Simulation summary

Formula; Symmetry; Functional; Result
monoclinic AuZnCuF6; C2/c, #15; r²SCAN; "2p-projected electron count per F site in the occupied bands 5.7; centroid of the occupied F 2p PDOS (E_VBM = 0) -4.18 eV"
orthorhombic Bi2In9Ba3; Immm, #71; r²SCAN; "5p-projected electron count per Ba site in the occupied bands 6.0; occupied Ba 5p band centre relative to EF -14.13 eV; 5s-projected electron count per In site in the occupied bands 1.3; occupied In 5s band centre relative to EF -5.30 eV; 5p-projected electron count per In site in the occupied bands 2.2; occupied In 5p band centre relative to EF -2.69 eV"
tetragonal GaAu3Sr2Ge4; P-4m2, #115; r²SCAN; "4s-projected electron count per Ge site in the occupied bands 1.6; occupied Ge 4s band centre relative to EF -8.53 eV; 4p-projected electron count per Ge site in the occupied bands 3.1; occupied Ge 4p band centre relative to EF -3.31 eV"
orthorhombic Sc5As4Te; Immm, #71; r²SCAN; "3d-projected electron count per Sc site in the occupied bands 1.8; 4s-projected electron count per As site in the occupied bands 1.6; occupied As 4s band centre relative to EF -11.17 eV; 4p-projected electron count per As site in the occupied bands 4.1; occupied As 4p band centre relative to EF -3.09 eV; 5s-projected electron count per Te site in the occupied bands 1.7"
rhombohedral CuIr2MgSc4; R-3m, #166; r²SCAN; "3d-projected electron count per Sc site in the occupied bands 2.0; occupied Sc 3d band centre relative to EF -2.27 eV; 5d-projected electron count per Ir site in the occupied bands 8.1; occupied Ir 5d band centre relative to EF -2.93 eV; 3d-projected electron count per Cu site in the occupied bands 9.7; occupied Cu 3d band centre relative to EF -3.39 eV"
rhombohedral SnCe3Na4S8; R-3m, #166; r²SCAN; "5d-projected electron count per Ce site in the occupied bands 1.9; 5s-projected electron count per Sn site in the occupied bands 1.9; occupied Sn 5s band centre relative to EF -4.89 eV; 5p-projected electron count per Sn site in the occupied bands 1.6"
CsMgScSe3; P21/m; r2SCAN+rVV10; "5p-projected electron count per Cs site in the occupied bands 6.0; centroid of the occupied Cs 5p PDOS (E_VBM = 0) -8.09 eV; 3d-projected electron count per Sc site in the occupied bands 1.6; 4p-projected electron count per Se site in the occupied bands 5.1; centroid of the occupied Se 4p PDOS (E_VBM = 0) -1.80 eV"
triclinic C13H15NO4; P-1, #2; r2SCAN+rVV10; "2p-projected electron count per N site in the occupied bands 3.2; centroid of the occupied N 2p PDOS (E_VBM = 0) -3.59 eV"